DFT results

Si₃C₂Ge in Cmc2₁, No. 36; DFT-PBE; unit cell volume: 320.7 Å³; number of formula units Z: 4
Ru₂Si₃ in P3̄m1, No. 164; DFT-r2SCAN; unit cell volume: 69.80 Å³; number of atoms in the cell: 5; volume per atom: 13.96 Å³
bixbyite-type Tm₂S₃; DFT-PBEsol; unit cell volume: 1895 Å³; number of formula units Z: 16
Sc₃AlN₄ in Pm3̄m, No. 221; DFT-HSE06; cell volume V: 85.80 Å³; number of atoms in the cell: 8
BAsO₄ in F4̄3m, No. 216; MACE-MPA-0 (machine-learned potential); volume of the conventional unit cell: 382.2 Å³; number of formula units Z: 4; volume per atom: 15.92 Å³
ZrTa₂WC₄ in I4̄m2, No. 119; DFT-PBEsol; volume of the conventional unit cell: 177.6 Å³; number of atoms in the cell: 16; volume per atom: 11.10 Å³
SrCa₃S₄ in Cmmm, No. 65; DFT-HSE06; conventional cell volume (16 atoms): 388.4 Å³; volume per atom: 24.28 Å³
Ge₂Te in P3m1, No. 156; r²SCAN+rVV10; unit-cell volume (Z = 25): 1919 Å³; volume per atom: 25.59 Å³
Hf3NbN4 in P-6m2; DFT (LDA); cell volume (8 atoms): 87.09 Å³
Ga4Se3S in P3m1; PBE+D3(BJ); unit cell volume: 189.3 Å³; number of formula units Z: 1
Li₂AgCl₃ in C2/m, No. 12; BLYP; conventional cell volume (24 atoms): 482.3 Å³
GaInAsN in P3m1, No. 156; DFT-PBEsol; volume of the conventional unit cell (Z = 3): 226.3 Å³
BaTeBr in Immm; optPBE-vdW; unit cell volume (Z = 4): 483.5 Å³
Ag₂CdSiS₄ in I4̄2m, No. 121; r²SCAN+rVV10; volume of the unit cell: 350.7 Å³; number of formula units Z: 2
CuPt-ordered Ga₂AsSb; revPBE+D3(BJ); conventional cell volume (hexagonal axes): 306.0 Å³; number of formula units Z: 3
Na₇TlCl₈ in P4/mmm, No. 123; r²SCAN+rVV10; cell volume V: 377.8 Å³; number of atoms in the cell: 16
Y₂Te₂S in Pmmn, No. 59; r²SCAN+rVV10; volume of the unit cell (Z = 4): 639.6 Å³; volume per atom: 31.98 Å³
Ba2BO3Br in P321; optB88-vdW; unit cell volume (Z = 1): 166.7 Å³; volume per atom: 23.82 Å³
La₂Pd₅Sb₃ in Cmc2₁, No. 36; DFT-r2SCAN; unit cell volume (Z = 4): 868.4 Å³
ZrHfNbN3 in P3m1; DFT (LDA); unit cell volume: 66.06 Å³; number of atoms in the cell: 6
Be₂HgZnSe₄ in Cm, No. 8; DFT-r2SCAN; conventional cell volume (16 atoms): 342.3 Å³
Ag₂MgSn₂Cl₈ in C2/m, No. 12; r²SCAN+rVV10; unit cell volume: 661.2 Å³; number of atoms in the cell: 26
TmCoSi₂ in Cmcm, No. 63; DFT-r2SCAN; unit cell volume: 249.8 Å³; number of formula units Z: 4; volume per atom: 15.61 Å³
K2GaAlTe4 in I-42m; r²SCAN+rVV10; volume of the unit cell (16 atoms): 505.6 Å³; volume per atom: 31.60 Å³
Ag₂BaHg₂O₄ in P4/nbm, No. 125; DFT-PBE; cell volume: 344.7 Å³; number of atoms in the cell: 18
MgCu₂TiTe₄ in I4̄2m, No. 121; WC; unit cell volume (Z = 2): 449.9 Å³
Al4Se3S in P3m1; revPBE+D3(BJ); unit cell volume: 183.8 Å³; number of formula units Z: 1; volume per atom: 22.97 Å³
Y₃Sc₃AsTe₅ in Cm, No. 8; PET-MAD-S 1.6 (machine-learned potential); unit cell volume: 643.6 Å³; number of formula units Z: 2; volume per atom: 26.82 Å³
Ba₂SeS in P4/mmm, No. 123; PET-OMAD-S (machine-learned potential); unit cell volume: 134.6 Å³; number of atoms in the cell: 4; volume per atom: 33.64 Å³
In2Al4NSb5 in P3m1; DFT (LDA); cell volume V (Z = 1): 324.9 Å³; volume per atom: 27.08 Å³
GaAl₅B₂N₈ in P3m1, No. 156; DFT-HSE06; unit cell volume: 150.5 Å³; number of formula units Z: 1; volume per atom: 9.405 Å³
Cs2SrCdBi2 in P-4m2; LAK; unit cell volume (Z = 1): 278.4 Å³